SevenNet-l3i5 (machine-learned potential) predicts that Ag₃Se₄V in No. 215 has a volume of the conventional unit cell of 246.7 Å³ and a number of formula units Z of 1. r²SCAN gives Ge₂HfO₁₈SiSr₆Zr₂ in No. 147 a unit cell volume of 364.2 Å³, a number of atoms in the cell of 30 and a volume per atom of 12.14 Å³.